Formula, Symmetry, Case, Method, Result
tetragonal Y2Ir4ZnGa3, P-4m2, -, r²SCAN, energy above the convex hull 23 meV per atom; E_coh 5.42 eV atom⁻¹; density of states at the Fermi level 0.40 per eV per atom; unenhanced Sommerfeld coefficient γ 9.4 mJ/(mol K²); mass density 11.36 g/cm3; formation energy with SOC -0.730 eV atom⁻¹
orthorhombic La4NiCl5, Immm, -, r2SCAN+rVV10, energy above the convex hull 17 meV per atom; E_coh 4.84 eV atom⁻¹; density of states at the Fermi level 0.34 per eV per atom; unenhanced Sommerfeld coefficient γ 7.9 mJ/(mol K²); mass density 4.82 g/cm3
tetragonal Mg12CuIn3, P4/mmm, -, r²SCAN, energy above the convex hull 36 meV per atom; E_coh 2.04 eV atom⁻¹; density of states at the Fermi level 0.36 per eV per atom; unenhanced Sommerfeld coefficient γ 13.8 mJ/(mol K²); mass density 3.42 g/cm3
orthorhombic CaPtSn, Pnma, -, r²SCAN, entropy of lattice vibrations at 50 K 17.1 J/(mol K); entropy of lattice vibrations at 100 K 47.7 J/(mol K); entropy of lattice vibrations at 200 K 91.8 J/(mol K); entropy of lattice vibrations at 298 K 120.0 J/(mol K); entropy of lattice vibrations at 600 K 171.3 J/(mol K); entropy of lattice vibrations at 1000 K 209.4 J/(mol K)
orthorhombic AuInCrTe3, Cmcm, -, r2SCAN+rVV10, energy above the convex hull 79 meV per atom; E_coh 3.24 eV atom⁻¹; density of states at the Fermi level 0.37 per eV per atom; unenhanced Sommerfeld coefficient γ 5.22 mJ/(mol K²); mass density 7.92 g/cm3; formation energy with SOC -0.281 eV atom⁻¹
hexagonal IrCo3, P-6m2, -, PBEsol+DMFT, electronic heat capacity coefficient 47.40 mJ/(mol K²)
orthorhombic HgCd2Se2S, Cmc2_1, -, r2SCAN+rVV10, entropy of lattice vibrations at 50 K 60.0 J/(mol K); entropy of lattice vibrations at 100 K 120.6 J/(mol K); entropy of lattice vibrations at 200 K 206.4 J/(mol K); entropy of lattice vibrations at 298 K 262.2 J/(mol K); entropy of lattice vibrations at 600 K 364.2 J/(mol K); entropy of lattice vibrations at 1000 K 439.8 J/(mol K)
Y2NiRh, P4/mmm, -, r²SCAN, energy above the convex hull 38 meV per atom; E_coh 5.17 eV atom⁻¹; density of states at the Fermi level 0.56 per eV per atom; unenhanced Sommerfeld coefficient γ 5.28 mJ/(mol K²); mass density 7.19 g/cm3
Pd3Sb, Pm-3m, -, PBEsol+DMFT, electronic heat capacity coefficient 9.020 mJ/(mol K²)
BaSrAu, P3m1, -, r2SCAN+rVV10, energy above the convex hull 51 meV per atom; E_coh 3.15 eV atom⁻¹; density of states at the Fermi level 1.06 per eV per atom; unenhanced Sommerfeld coefficient γ 7.50 mJ/(mol K²); mass density 5.20 g/cm3; formation energy with SOC -0.491 eV atom⁻¹
rhombohedral Ti3NbC4, R-3m, "double counting: fixed, bands: r2scan, kelvin: 600", r2SCAN+DMFT at 600 K with a fixed double counting, "DMFT magnetic-ion character of the band-edge states (lesser of the two edge values, 0 if there is no gap or a broad band defines it) 0.00 %; electronic heat capacity coefficient by DMFT 4.56 mJ/(mol K²)"
orthorhombic PrNiIn4, Cmcm, -, r²SCAN, energy above the convex hull 0.0 meV per atom; density of states at the Fermi level 0.37 per eV per atom; unenhanced Sommerfeld coefficient γ 5.22 mJ/(mol K²); mass density 8.07 g/cm3